{"formula": "Ni4H", "sg": "Pm-3m", "xc": "r²SCAN", "frozen-geometry energy gain of ferromagnetic over antiparallel order [meV per magnetic atom]": 45.4, "change in ferromagnetic stabilization energy per 1% increase in volume [meV per magnetic atom]": 0.39, "relative volume difference between parallel and antiparallel spin alignments (parallel minus antiparallel) [%]": 0.26, "moment magnitude with parallel spin alignment relative to that with antiparallel alignment": 1.96}
{"formula": "CuCrO2", "sg": "R-3m", "xc": "r²SCAN+U", "frozen-geometry energy gain of ferromagnetic over antiparallel order [meV per magnetic atom]": -11.4, "change in ferromagnetic stabilization energy per 1% increase in volume [meV per magnetic atom]": 3.62, "relative volume difference between parallel and antiparallel spin alignments (parallel minus antiparallel) [%]": 0.77, "moment magnitude with parallel spin alignment relative to that with antiparallel alignment": 1.01, "absolute change in the FM–AFM energy difference for a 1% volume increase [meV per magnetic atom]": 3.62, "absolute volumetric strain at which the two magnetic states would have equal energy [%]": 1.6}
{"formula": "CrCl₂", "sg": "Pnnm", "xc": "r²SCAN+rVV10", "frozen-geometry energy gain of ferromagnetic over antiparallel order [meV per magnetic atom]": -15.5, "change in ferromagnetic stabilization energy per 1% increase in volume [meV per magnetic atom]": 0.96, "relative volume difference between parallel and antiparallel spin alignments (parallel minus antiparallel) [%]": 0.92, "moment magnitude with parallel spin alignment relative to that with antiparallel alignment": 1.01, "absolute change in the FM–AFM energy difference for a 1% volume increase [meV per magnetic atom]": 0.96, "absolute volumetric strain at which the two magnetic states would have equal energy [%]": 12.4}